Calculated properties

When rhombohedral NiGeAs2O6 (space group R3) is calculated with r2SCAN+rVV10, the total magnetic moment per atom is 0.00 μB per atom.
When Sr4H4I3Br (space group P4mm) is calculated with r2SCAN+rVV10, the total magnetic moment per atom is 0.00 μB per atom.
We ran r2SCAN+rVV10 on cubic SnPb3Rb4 (space group P-43n) and found that its total magnetic moment per atom is 0.00 μB per atom.
When monoclinic ordered Cs0.5Na0.5H (space group C2/c) is calculated with r2SCAN, the total magnetic moment per atom is 0.00 μB per atom.
When orthorhombic HgAu2C4N4 (space group C222) is calculated with r2SCAN+rVV10, the total magnetic moment per atom is 0.00 μB per atom.
We ran r2SCAN on monoclinic zirconia and found that its total magnetic moment per atom is 0.00 μB per atom.
When hexagonal Hg2SrF6 (space group P-6) is calculated with r2SCAN+rVV10, the total magnetic moment per atom is 0.00 μB per atom.
When rhombohedral In2SrAs2 (space group R-3m) is calculated with PBE, the total magnetic moment per atom is 0.00 μB per atom.
When orthorhombic ZrLu2CaN4 (space group Fmm2) is calculated with r2SCAN, the total magnetic moment per atom is 0.00 μB per atom.
When monoclinic NbNi2Li3O6 (space group C2/m) is calculated with r2SCAN+U, the total magnetic moment per atom is 0.00 μB per atom.
When tetragonal NbLiK2O4 (space group I-4) is calculated with r2SCAN, the total magnetic moment per atom is 0.00 μB per atom.
When Sc3As2 (space group P4/mbm) is calculated with PBE, the total magnetic moment per atom is 0.00 μB per atom.
We ran r2SCAN on cubic AlBaSi (space group P213) and found that its total magnetic moment per atom is 0.00 μB per atom.
We ran r2SCAN+rVV10 on perovskite barium uranate(IV) (space group Pnma) and found that its total magnetic moment per atom is 0.40 μB per atom.
We ran r2SCAN on trigonal Mo2LiH3 (space group P-3m1) and found that its total magnetic moment per atom is 0.00 μB per atom.
We ran PBE on tetragonal Al2CuNi (space group P4/mmm) (at the lattice parameters of PtCuAl2) and found that its total magnetic moment per atom is 0.00 μB per atom.